Computed values

Calculations on monoclinic Sr2Ir2Ga2B in C2/m, no. 12 with r²SCAN yield an interband ε2 (0.5 eV) of 41, an interband ε2 (0.75 eV) of 20, an interband ε2 (1 eV) of 15, an interband ε2 (1.25 eV) of 16, an interband ε2 (1.5 eV) of 15 and an interband ε2 (2 eV) of 12. Calculations on monoclinic Pr2Co6Al19 in C2/m, no. 12 with r²SCAN yield an interband ε2 (3 eV) of 20 and an interband ε2 (5 eV) of 12. With r²SCAN, we obtain for Li4MgPt2In in P-4m2 an interband ε2 (3 eV) of 6.4 and an interband ε2 (5 eV) of 4.9. Calculations on tetragonal Ta3B2 in P4/mbm, no. 127 with r²SCAN yield an interband ε2 (0.5 eV) of 33, an interband ε2 (0.75 eV) of 33, an interband ε2 (1 eV) of 30, an interband ε2 (1.25 eV) of 29, an interband ε2 (1.5 eV) of 25 and an interband ε2 (2 eV) of 22. Calculations on hexagonal LaRh6P4 in P-6m2, no. 187 with r²SCAN yield an interband ε2 (0.5 eV) of 31, an interband ε2 (0.75 eV) of 26, an interband ε2 (1 eV) of 23, an interband ε2 (1.25 eV) of 19, an interband ε2 (1.5 eV) of 18 and an interband ε2 (2 eV) of 21. With r²SCAN, we obtain for tetragonal TaNbNiPd in P4mm, no. 99 an interband ε2 (3 eV) of 20 and an interband ε2 (5 eV) of 13. Calculations on rhombohedral Pt3Au3Te8 in R-3m, no. 166 with r²SCAN+rVV10 yield an interband ε2 (0.5 eV) of 48, an interband ε2 (0.75 eV) of 34, an interband ε2 (1 eV) of 27, an interband ε2 (1.25 eV) of 22, an interband ε2 (1.5 eV) of 18 and an interband ε2 (2 eV) of 14. With r²SCAN, we obtain for tetragonal Hf2WAl in P4/mmm, no. 123 an interband ε2 (0.5 eV) of 25, an interband ε2 (0.75 eV) of 23, an interband ε2 (1 eV) of 19, an interband ε2 (1.25 eV) of 17, an interband ε2 (1.5 eV) of 17 and an interband ε2 (2 eV) of 19. With r²SCAN, we obtain for orthorhombic Ag5Au6Zn in Cmmm, no. 65 an interband ε2 (0.5 eV) of 45, an interband ε2 (0.75 eV) of 14, an interband ε2 (1 eV) of 10, an interband ε2 (1.25 eV) of 8.8, an interband ε2 (1.5 eV) of 4.9 and an interband ε2 (2 eV) of 2.2. With r²SCAN, we obtain for tetragonal EuPt2H6 in P4/mmm, no. 123 an interband ε2 (3 eV) of 2.8 and an interband ε2 (5 eV) of 2.4. Calculations on tetragonal TiTa2Pd in P4mm, no. 99 with r²SCAN yield an interband ε2 (3 eV) of 12 and an interband ε2 (5 eV) of 11. With r²SCAN, we obtain for orthorhombic TaMoNi6 in Pmm2, no. 25 an interband ε2 (3 eV) of 27 and an interband ε2 (5 eV) of 9.6. With r²SCAN, we obtain for tetragonal CeGa6 in P4/nbm, no. 125 an interband ε2 (3 eV) of 24 and an interband ε2 (5 eV) of 6.5. With r²SCAN, we obtain for tetragonal MgZr2Ga9 in P4/mmm, no. 123 an interband ε2 (0.5 eV) of 133, an interband ε2 (0.75 eV) of 57, an interband ε2 (1 eV) of 44, an interband ε2 (1.25 eV) of 39, an interband ε2 (1.5 eV) of 34 and an interband ε2 (2 eV) of 30. Calculations on La2MgGa7 in P-4m2 with r²SCAN yield an interband ε2 (0.5 eV) of 83, an interband ε2 (0.75 eV) of 50, an interband ε2 (1 eV) of 37, an interband ε2 (1.25 eV) of 34, an interband ε2 (1.5 eV) of 30 and an interband ε2 (2 eV) of 28. Calculations on Pd6Zn5Al in Immm with r²SCAN yield an interband ε2 (0.5 eV) of 24, an interband ε2 (0.75 eV) of 17, an interband ε2 (1 eV) of 13, an interband ε2 (1.25 eV) of 11, an interband ε2 (1.5 eV) of 9.2 and an interband ε2 (2 eV) of 7.7. Calculations on ZrTi4Ir5 in P4/mmm with r²SCAN yield an interband ε2 (0.5 eV) of 77, an interband ε2 (0.75 eV) of 34, an interband ε2 (1 eV) of 21, an interband ε2 (1.25 eV) of 22, an interband ε2 (1.5 eV) of 21 and an interband ε2 (2 eV) of 28. Calculations on tetragonal HfNb3Mo2 in P4/mmm, no. 123 with r²SCAN yield an interband ε2 (3 eV) of 19 and an interband ε2 (5 eV) of 18. With r²SCAN, we obtain for cubic Mg3Ni2Sn in Fd-3m, no. 227 an interband ε2 (0.5 eV) of 23, an interband ε2 (0.75 eV) of 40, an interband ε2 (1 eV) of 38, an interband ε2 (1.25 eV) of 42, an interband ε2 (1.5 eV) of 40 and an interband ε2 (2 eV) of 21. Calculations on orthorhombic ScPTe in Pmmn, no. 59 with r²SCAN+rVV10 yield an interband ε2 (3 eV) of 13 and an interband ε2 (5 eV) of 8.9. Calculations on monoclinic Ba2Pd6Bi in C2/m, no. 12 with r²SCAN yield an interband ε2 (3 eV) of 10 and an interband ε2 (5 eV) of 6.6. With r²SCAN, we obtain for orthorhombic NbRu6Ga5 in Cmmm, no. 65 an interband ε2 (3 eV) of 20 and an interband ε2 (5 eV) of 9.3. Calculations on tetragonal CoNi2AuN in P4/mmm, no. 123 with r²SCAN yield an interband ε2 (0.5 eV) of 50, an interband ε2 (0.75 eV) of 30, an interband ε2 (1 eV) of 28, an interband ε2 (1.25 eV) of 22, an interband ε2 (1.5 eV) of 17 and an interband ε2 (2 eV) of 16. Calculations on tetragonal YPt2GaGe in P4/nmm, no. 129 with r²SCAN yield an interband ε2 (0.5 eV) of 91, an interband ε2 (0.75 eV) of 44, an interband ε2 (1 eV) of 30, an interband ε2 (1.25 eV) of 19, an interband ε2 (1.5 eV) of 14 and an interband ε2 (2 eV) of 8.7.